Computed values

* CaAl (space group Pbcm): r2SCAN Al 3p orbital occupancy per atom 2.9, centre of gravity of the occupied Al 3p states with respect to the Fermi energy -1.82 eV
* C15H17N3OS (space group P-1, No. 2): r2SCAN+rVV10 N 2p orbital occupancy per atom 3.3, nitrogen 2p band centre (filled states only, valence band top at zero) -5.55 eV, S 3p orbital occupancy per atom 3.8, sulfur 3p band centre (filled states only, valence band top at zero) -4.77 eV